First-principles data

La10Os7Ir3Si10 (Pmm2, orthorhombic) | DFT (r2SCAN) | total magnetic moment 0.00 μB per formula unit